Calculated properties

Q: What does HSE06 with r2SCAN's spin-orbit shift give for the SnO/InSe vdW heterojunction?
A: The theoretical band gap of InSe is 2.39 eV and the theoretical band gap of SnO is 3.96 eV.